- cubic perovskite lead titanate: vdW-DF2 volume of the conventional unit cell (Z = 1) 65.94 Å³, volume per atom 13.19 Å³
- intermetallic Li2Zn in I4/mmm, #139: PBE volume of the conventional unit cell 96.06 Å³, number of formula units Z 2, volume per atom 16.01 Å³
- cobalt ditelluride (CoTe2) in Pnnm, #58: PET-MAD-S 1.6 (machine-learned potential) volume of the conventional unit cell 131.0 Å³, number of formula units Z 2
- InAl5B2N8 in P3m1, #156: PBEsol volume of the conventional unit cell 158.6 Å³, number of formula units Z 1
- Sc2OS in R-3m, #166: r²SCAN volume of the conventional unit cell (hexagonal axes, 12 atoms) 170.5 Å³
- Cd2SeTe in R-3m: PBE volume of the conventional unit cell (hexagonal axes, 12 atoms) 316.4 Å³
- intermetallic YTh3 in Pm-3m, #221: MACE-MPA-0 (machine-learned potential) volume of the conventional unit cell 129.3 Å³, number of formula units Z 1
- Rb2O4ICl in C2/m, #12: MACE-MPA-0 (machine-learned potential) volume of the conventional unit cell 733.1 Å³, number of formula units Z 4, volume per atom 22.91 Å³
- intermetallic ScMnPb in P63/mmc, #194: MACE-MPA-0 (machine-learned potential) volume of the conventional unit cell 124.9 Å³, number of formula units Z 2, volume per atom 20.81 Å³
- intermetallic MnIr2Al4 in R-3m, #166: r²SCAN volume of the conventional unit cell (hexagonal axes) 313.1 Å³, number of atoms in the cell 21
- copper molybdate-III: r²SCAN (remark: not the ground state) volume of the conventional unit cell (12 atoms) 133.4 Å³
- intermetallic YCr3Ni2 in P6/mmm, #191: PBEsol volume of the conventional unit cell (Z = 1) 81.91 Å³, volume per atom 13.65 Å³
- plutonium oxyfluoride (PuOF) in P4/nmm, #129: PBEsol+U volume of the conventional unit cell 89.94 Å³, number of atoms in the cell 6
- Fe2Ni3Ge (iron nickel germanide) in P-3m1, #164: r²SCAN volume of the conventional unit cell 139.9 Å³, number of atoms in the cell 12
- La6SbBi5 in C2/m, #12: r²SCAN volume of the conventional unit cell 880.2 Å³, number of atoms in the cell 24
- CsAuMnTe2 (cesium gold manganese telluride) in Cmme, #67: MACE-MPA-0 (machine-learned potential) (remark: not the ground state) volume of the conventional unit cell (20 atoms) 728.9 Å³, volume per atom 36.44 Å³
- Zr3In in P63/mmc: r²SCAN volume of the conventional unit cell (8 atoms) 179.8 Å³, volume per atom 22.47 Å³
- BaBe3O4 (barium beryllium oxide) in P-62c, #190: r²SCAN volume of the conventional unit cell 172.6 Å³, number of formula units Z 2
- CoNi3AgCd3 in P4mm: PET-OMat-S (machine-learned potential) volume of the conventional unit cell (Z = 1) 122.7 Å³, volume per atom 15.34 Å³
- HfNbCoGe2 (hafnium niobium cobalt germanide) in C2/m, #12: r²SCAN volume of the conventional unit cell 312.2 Å³, number of atoms in the cell 20, volume per atom 15.61 Å³
- InBP2 in R3m: PBEsol volume of the conventional unit cell (hexagonal axes, 12 atoms) 214.3 Å³, volume per atom 17.86 Å³
- SrHgTe2 (strontium mercury telluride) in R3m, #160: r2SCAN+rVV10 volume of the conventional unit cell (hexagonal axes, Z = 3) 444.6 Å³, volume per atom 37.05 Å³
- intermetallic FePtNi2 in P4/mmm, #123: EAM (force field) volume of the conventional unit cell 46.36 Å³, number of atoms in the cell 4, volume per atom 11.59 Å³
- Rb2TaSI5 in I4mm, #107: HSE06 volume of the conventional unit cell (18 atoms) 757.5 Å³
- AgI3 in R-3m: HSE06 volume of the conventional unit cell (hexagonal axes) 488.0 Å³, number of atoms in the cell 12
- NaGaSi (sodium gallium silicide) in P63/mmc, #194: LDA volume of the conventional unit cell 129.5 Å³, number of formula units Z 2, volume per atom 21.59 Å³
- intermetallic ScNiCu in Cmcm, #63: PBEsol volume of the conventional unit cell (12 atoms) 170.7 Å³
- H3S2 in P1, #1: r2SCAN+rVV10 volume of the conventional unit cell (Z = 2) 148.0 Å³, volume per atom 14.80 Å³
- intermetallic Sc5NiPt4 in P4/mmm, #123: r²SCAN volume of the conventional unit cell 173.1 Å³, number of formula units Z 1
- SrVTeO6 in P312, #149: r²SCAN volume of the conventional unit cell 123.6 Å³, number of formula units Z 1, volume per atom 13.73 Å³
- HfWGe2Si2 in C2: PET-OMat-S (machine-learned potential) volume of the conventional unit cell (Z = 2) 188.0 Å³
- intermetallic TbGa in Cmcm, #63: r²SCAN volume of the conventional unit cell 192.2 Å³, number of atoms in the cell 8